{"formula": "BiZr2La2Sb", "sg": "Fmm2", "xc": "r²SCAN", "volume of the conventional unit cell [Å³]": 693.4, "number of atoms in the cell": 24}
{"formula": "KCs2OBr", "sg": "P4/mmm", "xc": "r²SCAN", "cell volume V (Z = 1) [Å³]": 177.7}
{"formula": "AlGa3NSb3", "sg": "Pm", "xc": "r²SCAN", "volume of the conventional unit cell (Z = 1) [Å³]": 186.0, "volume per atom [Å³]": 23.24}
{"formula": "monoclinic WZnO4", "xc": "r²SCAN", "unit cell volume [Å³]": 131.4, "number of atoms in the cell": 12, "volume per atom [Å³]": 10.95}
{"formula": "ordered In0.8Al0.2As0.8Sb0.2", "sg": "R3m", "xc": "r2SCAN+D4", "cell volume V (hexagonal axes, 30 atoms) [Å³]": 850.6}
{"formula": "OsReDy2B4", "sg": "Pmc21", "xc": "PBE", "unit-cell volume (16 atoms) [Å³]": 201.6, "volume per atom [Å³]": 12.60}
{"formula": "Zr2TeS3", "sg": "P-3m1", "xc": "r2SCAN+rVV10", "unit cell volume [Å³]": 304.9, "number of formula units Z": 2}
{"formula": "NbTaVN3", "sg": "P3m1", "xc": "PBEsol", "unit-cell volume [Å³]": 59.16, "number of formula units Z": 1, "volume per atom [Å³]": 9.860}
{"formula": "SnGe3", "sg": "P-4m2", "xc": "LAK", "unit cell volume [Å³]": 109.8, "number of formula units Z": 1, "volume per atom [Å³]": 27.45}
{"formula": "BiMgBaF", "sg": "P4/nmm", "xc": "HSE06", "cell volume [Å³]": 215.4, "number of atoms in the cell": 8}
{"formula": "WRu", "sg": "P4/nmm", "xc": "PBEsol", "conventional cell volume [Å³]": 58.58, "number of formula units Z": 2}
{"formula": "Pd4Ca2Ge3", "sg": "Cmce", "xc": "r²SCAN", "unit-cell volume (36 atoms) [Å³]": 647.3}
{"formula": "Ca2MgTe2S", "sg": "Immm", "xc": "r²SCAN", "unit cell volume [Å³]": 332.0, "number of atoms in the cell": 12}
{"formula": "AgSrH3", "sg": "Pm-3m", "xc": "r²SCAN", "volume of the unit cell (5 atoms) [Å³]": 62.50}
{"formula": "GdPtSb", "sg": "P63mc", "xc": "r²SCAN", "volume of the unit cell (6 atoms) [Å³]": 137.5}
{"formula": "AlZnAg2Mg", "sg": "P3m1", "xc": "r²SCAN", "cell volume [Å³]": 91.00, "number of formula units Z": 1}
{"formula": "Au2PtLa6N", "sg": "P21/c", "xc": "r²SCAN", "volume of the conventional unit cell (Z = 2) [Å³]": 568.8}
{"formula": "C3H6N14O2", "sg": "P-1", "xc": "r2SCAN+rVV10", "unit-cell volume (Z = 2) [Å³]": 472.0, "volume per atom [Å³]": 9.440}
{"formula": "TlSr", "sg": "Pm-3m", "xc": "r²SCAN", "cell volume (2 atoms) [Å³]": 67.48, "volume per atom [Å³]": 33.74}
{"formula": "Pd2CaGe2", "sg": "I4/mmm", "xc": "PET-OMAD-S (machine-learned potential)", "unit cell volume [Å³]": 183.7, "number of atoms in the cell": 10, "volume per atom [Å³]": 18.37}
{"formula": "delta-TiH2", "sg": "Fm-3m", "xc": "r²SCAN", "cell volume V [Å³]": 85.56, "number of atoms in the cell": 12}
{"formula": "Bi2Pt2Te5", "sg": "P-3m1", "xc": "LDA", "unit cell volume (Z = 1) [Å³]": 239.6}
{"formula": "SrLaScSiO6", "sg": "F-43m", "xc": "r²SCAN", "unit cell volume [Å³]": 457.6, "number of atoms in the cell": 40}
{"formula": "Ba4Fe6O16Se", "sg": "I-43m", "xc": "r2SCAN+rVV10", "unit cell volume (Z = 2) [Å³]": 996.3}